DFT results

Task: estimate the DFT-r2SCAN result for Np$_{3}$Rh$_{4}$P$_{4}$ [Immm, orthorhombic].
Answer: formation energy relative to the convex hull 37 meV/atom, energy of cohesion 5.54 eV per atom, DOS(E$_{F}$) 0.54 per eV per atom, γ$_{band}$ 14.1 mJ/(mol K²), density ρ 11.14 g/cc and ΔH$_{f}$ (incl. SOC) -1.125 eV per atom

Q: What does r2SCAN+rVV10 give for BiIn$_{2}$Se$_{4}$ [Imma, orthorhombic]?
A: The heat capacity at 50 K and constant volume is 90.3 J/(mol K), the heat capacity at 100 K and constant volume is 142.1 J/(mol K), the heat capacity at 200 K and constant volume is 165.2 J/(mol K), the heat capacity at 298 K and constant volume is 170.1 J/(mol K), the heat capacity at 600 K and constant volume is 173.6 J/(mol K) and the heat capacity at 1000 K and constant volume is 174.3 J/(mol K).

Task: estimate the DFT-r2SCAN result for EuMgPb [Pnma, orthorhombic].
Answer: formation energy relative to the convex hull 0.0 meV/atom, energy of cohesion 2.83 eV per atom, DOS(E$_{F}$) 0.28 per eV per atom, γ$_{band}$ 1.98 mJ/(mol K²), density ρ 7.29 g/cc and ΔH$_{f}$ (incl. SOC) -0.610 eV per atom

Q: What does r2SCAN+rVV10 give for amorphous Hf56Si27Al17 oxynitride with 6% N (remark: a learned potential made the glass)?
A: The phonon entropy S$_{ph}$ (T = 300 K) is 2.09 k_B per atom and the zero-point vibrational energy is 81.3 meV/atom.

Task: estimate the DFT-r2SCAN result for Cu$_{2}$PtGa [P4/mmm, tetragonal].
Answer: formation energy relative to the convex hull 19 meV/atom, energy of cohesion 4.41 eV per atom, DOS(E$_{F}$) 0.42 per eV per atom, γ$_{band}$ 3.92 mJ/(mol K²), density ρ 12.38 g/cc and ΔH$_{f}$ (incl. SOC) -0.321 eV per atom

Q: What does PBEsol+DMFT give for Hf$_{3}$MoN$_{3}$ [R3m, rhombohedral]?
A: The Sommerfeld coefficient γ is 11.606 mJ/(mol K²).

Q: What does PBEsol+DMFT give for Ti$_{2}$RuZn [P4/mmm, tetragonal]?
A: The Sommerfeld coefficient γ is 4.372 mJ/(mol K²).

Q: What does DFT-r2SCAN give for Zr$_{2}$AuZn$_{2}$ [C2/m, monoclinic]?
A: The formation energy relative to the convex hull is 93 meV/atom, the energy of cohesion is 3.92 eV per atom, the DOS(E$_{F}$) is 0.75 per eV per atom, the γ$_{band}$ is 8.90 mJ/(mol K²), the density ρ is 9.24 g/cc and the ΔH$_{f}$ (incl. SOC) is -0.389 eV per atom.